DFT results

Hg(SCN)2(001) slab (C2/m, No. 12) by r2SCAN+rVV10 => surface semilocal EA 3.78 eV, surface ionization potential (semilocal DFT) 6.27 eV